Simulation summary

* monoclinic CaMn₂Si₄O₁₂ (No. 5): DFT-r2SCAN unit cell volume 424.7 Å³, number of atoms in the cell 38
* monoclinic CsGaTeS (No. 9): DFT-PBE unit cell volume (Z = 4) 623.5 Å³
* Ti4Fe2As3 (Amm2): DFT-PBE unit cell volume (18 atoms) 262.6 Å³, volume per atom 14.59 Å³
* cubic Na₃Li₅Te₄ (No. 215): DFT-PBEsol unit cell volume 313.5 Å³, number of formula units Z 1
* LaPdAs (P63/mmc): DFT-r2SCAN unit cell volume (Z = 2) 134.7 Å³
* monoclinic Ta₃Ni₅P₄ (No. 6): DFT-r2SCAN unit cell volume 148.7 Å³, number of atoms in the cell 12, volume per atom 12.39 Å³
* KLaZr2O6 (P4/mmm): revTPSS unit cell volume (10 atoms) 142.0 Å³
* triclinic Mg₄Pt₃AuAlGa (No. 1): DFT-PBEsol unit cell volume (10 atoms) 175.7 Å³, volume per atom 17.57 Å³
* LiBr (F-43m): SevenNet-0 (machine-learned potential) unit cell volume (Z = 4) 209.1 Å³, volume per atom 26.14 Å³
* tetragonal Au₃Cd₅ (No. 140): DFT-r2SCAN unit cell volume 633.0 Å³, number of atoms in the cell 32
* δ-niobium nitride: SevenNet-l3i5 (machine-learned potential) unit cell volume (Z = 4) 88.29 Å³, volume per atom 11.04 Å³
* ZnPb3S4 (C2/m): DFT-HSE06 (remark: doubtful: it relaxed to a cell whose proportions differ from the given one's by over 8%) unit cell volume 416.6 Å³, number of formula units Z 2